First-principles data

According to r2SCAN, ScZrOs2 in P4/mmm, tetragonal has a total spin moment of 0.00 μB/formula unit.
According to r2SCAN+SOC, D03 Fe3Ga in Fm-3m has a magnetic moment per formula unit of 7.70 μB.
At the r2SCAN level, Sr2Cu2IrO5 in C2/m (remark: the magnetic order is undecided) shows a net magnetic moment per formula unit of 0.00 μB.
At the r2SCAN level, LaZrTa5W3 in P4/nmm, tetragonal shows a total spin moment of 0.00 μB/formula unit.
At the r2SCAN level, Sr3VSb3 in P21/c shows a net magnetic moment of 2.00 μB per formula unit.
At the r2SCAN level, CaPtAl2 in Cmcm shows a magnetic moment of 0.00 μB per formula unit.
At the r2SCAN+rVV10 level, Sr2SiS4 in P2_1/m, monoclinic shows a magnetic moment of 0.00 μB per formula unit.
According to r2SCAN, Rb2ScReO6 in P-31c, trigonal has a magnetic moment per formula unit of 0.00 μB.
According to r2SCAN, CuMgFeRuO6 in P1, triclinic has a net moment of 0.00 μB/formula unit.
At the r2SCAN level, Li2BaSi2O6 in P2_1, monoclinic shows a magnetic moment of 0.00 μB/formula unit.
According to r2SCAN, ZrSn2O6 in C2/m has a magnetic moment of 0.00 μB per formula unit.
According to r2SCAN+rVV10, SrAuN in C2/m, monoclinic has a magnetic moment per formula unit of 0.25 μB.